Computed values

formula  space group  system  method  result
Ti3Cu  P4/mmm  (001) surface  r²SCAN  γ_surf 1.98 J/m2
CuHf6C4  Cmcm  -  r²SCAN  theoretical E_gap with SO coupling 0.00 eV
Cr2CaF10  C2  -  HSE  electronic contribution to the dielectric constant 2.23; optical refractive index 1.49; birefringence Δn 0.039; electronic zero-frequency reflectivity R(0) 0.039; electronic polarizability volume 13.3 Å³ per formula unit
AgTeF6  Fm-3m  -  vdW-DF-cx  lowest q = 0 optical phonon frequency ν_opt (minus sign if imaginary) -56.83 cm^-1
Pt8NiLa2Ca  R-3m  -  r²SCAN  theoretical band gap 0.00 eV
LaPdGaN  P4/nmm  -  r²SCAN  Re ε_r at 633 nm wavelength 1.9; imaginary permittivity ε″ at 633 nm 5.2
Ga3BN3P  P3m1  -  HSE  theoretical band gap 1.37 eV
2H-niobium(IV) selenide  P6_3/mmc  (0001) surface plane, Se-terminated, with Nb beneath  r2SCAN+rVV10  local magnetic moment of the topmost Nb atoms 0.55 μ_B
Gd2GeAt2  P-3m1  -  r2SCAN+rVV10  CBM effective mass 0.38 m_e
MgNa2Si5O12 pyroxene  -  lithium substitutional on magnesium  r2SCAN with HSE06 band edges  ZPL (e⁻ capture at q = 0) 4.80 eV; relaxation energy for electron capture in charge state 0 1.82 eV; average phonon energy ⟨ħω⟩ for electron trapping at a defect of charge 0 73 meV; Huang–Rhys factor (lower bound) for electron capture in the 0 charge state 25.1; classical electron capture barrier for charge state 0 1.21 eV; luminescence band maximum for radiative capture of an electron by the defect with charge 0 2.98 eV
IrCd2K2O6  C2/m  -  r2SCAN shifted to the HSE06 gap  refractive index at 589 nm for light polarized along b 3.71; refractive index at 589 nm nearly normal to the ab plane 2.27; principal refractive index at 589 nm (3° from a) 3.94
SnNi2Te  P-6m2  -  r²SCAN  volume-specific absorption cross-section σ_abs/V of a small sphere in H₂O (400–700 nm) 15 μm²/μm³; volume-specific absorption cross-section σ_abs/V of a small sphere in H₂O (700–1350 nm) 5.7 μm²/μm³